Calculated properties

Ti2CrIr2CuGa2 [P-4m2] (P-4m2 ordered phase, 67% dissimilar pairs) was studied in r2SCAN, where its cell length a equals 4.328 Å, its lattice parameter c equals 5.911 Å, its mass density equals 11.02 g/cc and its mean nearest-neighbour (NN) spacing equals 2.609 Å.
Ca3Zn8Al3 [Immm] was studied in r2SCAN, where its avg. Bader vol. (Ca) equals 13.9 Å3, its avg. Bader vol. (Zn) equals 20.7 Å3 and its avg. Bader vol. (Al) equals 17.2 Å3.
Ta3O8 [Pmma] was studied in r2SCAN (remark: has imaginary modes), where its largest imaginary phonon frequency equals -18 cm⁻¹.
CrVO3 [R3c] (for T = 600 K) was studied in r²SCAN+U, where its phonon thermal conductivity along the a axis equals 12 W/(m·K), its LTC along the b-axis equals 12 W/(m·K) and its lattice thermal conductivity along the c axis equals 13 W/(m·K).
F on O's site next to a vacancy of O in bixbyite In2O3 [Ia-3] was studied in r2SCAN, where its (2+/3+) level relative to the valence band maximum equals 1.32 eV and its (+/2+) level relative to the valence band maximum equals 1.48 eV.
cubic Ag3PO4 (110) on top of cubic InAs (110) was studied in r²SCAN+rVV10 with HSE06 band edges, where its valence-band edge of Ag3PO4 above that of InAs equals -1.42 eV and its conduction-band edge of Ag3PO4 above that of InAs equals 0.06 eV.
Within r2SCAN, calcium digermanide [P-3m1] (remark: metallic, and in good metals electrons carry most of the heat) is found to have a B/G ratio of 1.35, a longitudinal wave velocity of 5.12 km s⁻¹, a transverse sound velocity of 3.13 km s⁻¹, a Debye-averaged speed of sound of 3.45 km s⁻¹, a Debye temperature TD of 358 K and a minimum lattice thermal conductivity κ_min of 0.77 W/(m·K).
Within r2SCAN, CaLa2Pd4Sb3 [P-4m2] is found to have a N(EF) with SOC of 0.33 per eV per atom.
Within r2SCAN, SrGeO3 [P212121] (at 300 K) is found to have a grain-interior phonon thermal conductivity parallel to a at 100 nm grain size of 1.8 W/(m·K), a lattice thermal conductivity κL of an individual 100 nm crystallite along the b axis of 1.6 W/(m·K) and a single-grain lattice thermal conductivity κl (c axis, 100 nm grain) of 1.1 W/(m·K).
Within r2SCAN, Sr2ScAlO5 [Cmc21] is found to have an EFG Vzz (Sc) of 2.60 ×10²¹ V/m², a η of the EFG at Sc of 0.75, a Sc quadrupolar coupling magnitude of 13.8 MHz, a highest pure quadrupole resonance frequency of scandium of 2.78 MHz, an EFG Vzz (Al) of 2.26 ×10²¹ V/m² and a η of the EFG at Al of 0.46.
Within r2SCAN, Ba2NiAu6Ge [R-3m] is found to have a 400–700 nm absorption cross section per volume of a sphere in water in the small-particle limit of 20 μm²/μm³ and a 700–1350 nm absorption cross section per volume of a sphere in water in the small-particle limit of 7.5 μm²/μm³.
Within r²SCAN+rVV10, Au2TeS [Cm] is found to have a stiffness coefficient c44 of 21.0 GPa, a stiffness coefficient c55 of 18.2 GPa, a stiffness coefficient c66 of 5.7 GPa, a stiffness coefficient c15 of -14.2 GPa, a stiffness coefficient c25 of 9.2 GPa and a stiffness coefficient c35 of -4.7 GPa.
Within r²SCAN shifted to the HSE06 gap, CaLaON [R3m] is found to have a direct-transition absorption onset at α = 1 × 10⁴ cm⁻¹ of 2.91 eV, a theoretical absorption onset relative to the band gap of 0.01 eV, a direct-transition absorption onset at α = 10 × 10⁴ cm⁻¹ of 3.39 eV, an absorption coefficient at 589 nm from direct transitions of 0.00 per μm and a photovoltaic efficiency limit of a 0.5 μm film from direct optical transitions of 5.6 %.
Within r²SCAN+U, RbCeIn2Br6 [R3] is found to have an n-type DOS effective mass of 36 mₑ, an effective density of states in the conduction band at 300 K of 5.3e+21 per cm³, an energy offset of the next same-spin conduction band of 0.00 eV, an exchange splitting between the conduction band minima of the two spin channels of 0.85 eV, an effective hole mass for density of states calculations of 18 mₑ and a Nv at 300 K of 2e+21 per cm³.
Within r2SCAN, LuWO4Cl [C2/m] is found to have a splitting of the top two valence bands of 0.23 eV.
Na4GeSe4·14H2O [C2] was studied in r²SCAN+rVV10, where its stiffness coefficient c44 equals 7.0 GPa, its stiffness coefficient c55 equals 9.9 GPa, its stiffness coefficient c66 equals 9.4 GPa, its stiffness coefficient c15 equals -0.2 GPa, its stiffness coefficient c25 equals -1.0 GPa and its stiffness coefficient c35 equals 1.7 GPa.
BiPdTe [P213] was studied in r²SCAN+rVV10, where its bulk modulus K equals 85 GPa.
FePt4PdSb [P4/mmm] was studied in LDA (remark: doubtful: it includes the strain energy of another functional's geometry), where its formation energy per atom equals -0.1 eV/atom.
Zn3Pt6CoNi2 [C2/m] (constrained to the Mg3Pt6CoNi2 lattice) was studied in AM05, where its DOS near EF (about ±0.4 eV) equals 0.893 states/eV per atom, its degree of spin polarisation around EF equals -36.99 % and its largest on-site spin moment equals 1.879 μB.
Within r2SCAN, LaAl2B28 [P1] is found to have a bulk modulus K of 195 GPa.
Within r2SCAN, CmCr2B6 [Immm] is found to have a R at λ = 450 nm of 45 %, a R at λ = 550 nm of 47 %, a R at λ = 633 nm of 50 % and a R at λ = 650 nm of 51 %.
monolayer TiS3 on Sn(101) was studied in r²SCAN+rVV10 with HSE06 band edges (remark: this method failed a lab check: a barrier's change between two contacts, against spectra), where its electron Schottky barrier equals 0.225 eV and its hole Schottky barrier equals 0.891 eV.
Within r2SCAN, ordered Mg0.4Cd0.2Zn0.4Se [Imm2] (remark: signs depend on the cell's orientation) is found to have a second harmonic generation (SHG) coefficient d31 of -14.0 pm/V, a second harmonic generation (SHG) coefficient d32 of 12.5 pm/V and a second harmonic generation (SHG) coefficient d33 of -0.11 pm/V.
Mg2GaTaN4 [Pmn21] was studied in r2SCAN, where its CBM effective mass equals 1.30 mₑ.
Within r²SCAN+rVV10, CoAlSe3 [R3m] is found to have a mean atomic volume of 21 Å^3/atom.
Within r2SCAN, LaNi2RuGa4 [R-3m] is found to have a bulk modulus K of 113 GPa.
Measurements on unstrained CrPt3 (Pm-3m) find an ordered moment of 2.22 μB (for Cr, 300 K, ordered alloy). L12 CrPt3 [Pm-3m] (biaxially strained by +0.75% in the (001) plane) was studied in LAK, where its DOS near EF (about ±0.2 eV) equals 1.329 states/eV per atom, its mean Fermi speed equals 2.942 10⁵ m/s, its degree of spin polarisation around EF equals 48.88 %, its largest on-site spin moment equals 3.276 μB, its strain-induced change in total energy equals 1.075 meV atom⁻¹ and its half-trace of the in-plane stress tensor (compression negative) equals 1.641 GPa.
Within r²SCAN+rVV10, Li2CaI4 [C2/m] is found to have a bulk modulus K of 15 GPa.
Ba2MgZrSe5 [Cmc21] (for T = 300 K) was studied in r²SCAN+rVV10, where its median group velocity vg of the heat carriers in the most thermally resistive direction equals 1.7 km s⁻¹ and its median heat-carrier lifetime in the least thermally conductive direction equals 13 ps.
HfCu8In3 [R3m] was studied in r2SCAN, where its colour parameter L* equals 85, its a* equals 1, its b* coordinate in CIELAB colour space equals 5 and its C* equals 5.
La2CuPdO6 [P21/c] was studied in HSE06, where its theoretical electronic band gap equals 1.0 eV.
Within optB86b-vdW, CaCuO2 [P4/mmm] (+1.6% biaxial strain in the (110) plane) is found to have a mean atomic volume of 12 Å^3/atom.